Computed values

formula & space group & system & theory & surface ionisation energy [eV] \\
\hline
InAl$_{2}$P$_{2}$As(010) & Cm, monoclinic & 10.0 Å thin film & MVS & 6.03 \\